Calculated properties

r²SCAN run on MnFeAl [P4/nmm, no. 129] finished: net magnetic moment = 0.00 μB/atom
r²SCAN run on NiUS3 [Pnma] finished: calculated band gap = 0.00 eV
r²SCAN run on ZnGaAsS [R3m, no. 160] finished: largest Pockels coefficient = 2.25 pm/V, largest n3r = 46.1 pm/V, largest n3r over the permittivity along the field = 4.32 pm/V
PET-OMat-S (machine-learned potential) run on Ge5SSe2Te2 [R3m], +2% biaxial strain in the (0001) plane finished: energy relative to the unstrained cell = 4.144 meV/atom, mean in-plane stress, positive in tension = 1.338 GPa